First-principles data

| formula | space group | functional | result |
|---|---|---|---|
| Cs2ZrI4Br2 | C2/m | r²SCAN | r2SCAN Eg w/o SOC 2.27 eV |
| CsNaPuCl6 | P-31c | r2SCAN+rVV10 shifted to the HSE06 gap | refractive index in the long-wavelength limit 1.62; clamped-ion dielectric permittivity ε(∞) 2.64; index of refraction at 589 nm 1.65; double refraction at long wavelengths 0.029; 589 nm birefringence 0.037; Abbe coefficient 27 |